Simulation summary

compound & space group & theory & computed band gap [eV] \\
\hline
Sn3Si2Ge2C3 & Cm & HSE06 & 0.0 \\